Crystal, Space group, Method, Result
NbWO4, Cmmm, PET-OMAD-S (machine-learned potential), volume of the conventional unit cell 135.9 Å³; number of formula units Z 2
tetragonal LaOCl, -, LAK, volume of the conventional unit cell (Z = 2) 121.1 Å³; volume per atom 20.18 Å³
Sr2SnSe5, P21212, hybrid DFT (HSE06), volume of the conventional unit cell 1772 Å³; number of atoms in the cell 64
Ta, Fd-3m, DFT (PBEsol), volume of the conventional unit cell 438.3 Å³; number of atoms in the cell 24
Nb2NSe2, P63mc, r2SCAN+rVV10, volume of the conventional unit cell (Z = 2) 169.4 Å³
RbCdF3, Pm-3m, CHGNet 0.3.0 (machine-learned potential), volume of the conventional unit cell 91.58 Å³; number of formula units Z 1
AlBiS2, C2/c, DFT (r2SCAN), volume of the conventional unit cell 352.7 Å³; number of atoms in the cell 16; volume per atom 22.04 Å³
In2NAs, P3m1, DFT (PBEsol), volume of the conventional unit cell 84.90 Å³; number of atoms in the cell 4
In3AlB2N6, Cm, rev-vdW-DF2, volume of the conventional unit cell 291.4 Å³; number of formula units Z 2; volume per atom 12.14 Å³
KYNb2O6, P4/mmm, PET-OMAD-S (machine-learned potential), volume of the conventional unit cell (Z = 1) 126.6 Å³
NaAsSe2, Pbca, DFT (PBE), volume of the conventional unit cell (64 atoms) 1791 Å³
B6N5Sb, Cm, DFT (PBEsol), volume of the conventional unit cell 214.8 Å³; number of atoms in the cell 24
InGeTe2, R-3m, PET-OMAD-S (machine-learned potential), volume of the conventional unit cell (hexagonal axes) 327.7 Å³; number of atoms in the cell 12
Sn3N4, I-43d, DFT (PBE), volume of the conventional unit cell 425.3 Å³; number of formula units Z 4
CdGeZn2Sn2O8, C2/m, optB88-vdW, volume of the conventional unit cell (Z = 2) 373.9 Å³; volume per atom 13.35 Å³
KReCl4, P4/mmm, DFT (r2SCAN), volume of the conventional unit cell (12 atoms) 381.1 Å³; volume per atom 31.76 Å³
Li5AgSb2O8, P-4, MACE-MPA-0 (machine-learned potential), volume of the conventional unit cell 199.2 Å³; number of atoms in the cell 16
CoW2, Fm-3m, DFT (PBEsol), volume of the conventional unit cell 185.4 Å³; number of atoms in the cell 12; volume per atom 15.45 Å³
SiGe2C5, I-42m, GFN1-xTB (tight binding), volume of the conventional unit cell 161.0 Å³; number of formula units Z 2; volume per atom 10.06 Å³
PaNiGa, P-62m, DFT (r2SCAN), volume of the conventional unit cell 155.7 Å³; number of formula units Z 3
Ba2IrRhTa2F2, P-4m2, DFT (PBEsol), volume of the conventional unit cell 196.7 Å³; number of atoms in the cell 8
BiMoN3, P4mm, rev-vdW-DF2, volume of the conventional unit cell (Z = 1) 71.46 Å³
Ir8As8Te3Se5, P1, r2SCAN+rVV10, volume of the conventional unit cell 450.2 Å³; number of atoms in the cell 24
CaSnS2, P4/mmm, DFT (PBEsol), volume of the conventional unit cell (Z = 1) 92.37 Å³; volume per atom 23.09 Å³
Tl3Cl2I, P-6m2, DFT (PBE), volume of the conventional unit cell (Z = 1) 225.4 Å³
Zr2TiPtS8, P2/m, r2SCAN+D3(BJ), volume of the conventional unit cell (12 atoms) 250.1 Å³
CdHgZn3S5, R3m, DFT (r2SCAN), volume of the conventional unit cell (hexagonal axes) 656.5 Å³; number of atoms in the cell 30
3C-SiC, -, PBEsol+D3(BJ), volume of the conventional unit cell 82.48 Å³; number of atoms in the cell 8; volume per atom 10.31 Å³
ZnGeAs2, R3m, DFT (PBEsol), volume of the conventional unit cell (hexagonal axes) 271.3 Å³; number of atoms in the cell 12
CuInHfS3, Cmcm, r2SCAN+rVV10, volume of the conventional unit cell (Z = 4) 490.1 Å³; volume per atom 20.42 Å³
SrSbO2Cl, P21/m, hybrid DFT (HSE06), volume of the conventional unit cell 215.9 Å³; number of atoms in the cell 10
RuNiAl2, P4/mmm, DFT (LDA), volume of the conventional unit cell (4 atoms) 48.77 Å³